r²SCAN predicts that beta-yttrium trifluoride (at 300 K) has a frequency below which heat is carried (50%) of 83 cm-1 and a frequency below which heat is carried (90%) of 228 cm-1.
r2SCAN+rVV10 gives K3Y3TiSe8 in R-3m, #166 a band centre from the valence band top (filled shells, Se 4p) of -1.84 eV.
vdW-DF-cx gives TaMoAuAl5 in Pmm2, #25 (+0.5% biaxial strain in the (100) plane) a density of states within about 0.2 eV of the Fermi level of 0.303 states/eV per atom.
PET-OMat-S (machine-learned potential) gives Ti6AuAs2 in P-62m, #189 a lowest optical phonon at the zone centre (negative if imaginary) of 82.63 cm⁻¹.
r2SCAN+rVV10 with HSE06 band edges gives Ge vacancy in Ga2GeTe in I-42d (in the growth that favours it most) a formation energy with Fermi level at valence band top (charge -4) of 5.54 eV.
PET-OMat-S (machine-learned potential) gives YAgSn2S4 in P2/m, #10 a lowest optical phonon at the zone centre (negative if imaginary) of -29.79 cm⁻¹.
r²SCAN gives Ba2Cu7(AsO4)6 in P-1, #2 a mean phonon frequency (Ba) of 103 cm-1, a mean phonon frequency (Cu) of 190 cm-1, a mean phonon frequency (As) of 322 cm-1 and a mean phonon frequency (O) of 458 cm-1.
r2SCAN+rVV10 predicts that amorphous C52Si24H19O5 (ρ = 2.405 g/cm³) (remark: a learned potential made the glass; this method failed its lab check; its conductivities tend to be low) has a Allen-Feldman thermal conductivity at 300 K of 0.923 W/(m K) and a thermal diffusivity at 300 K of 0.478 mm²/s.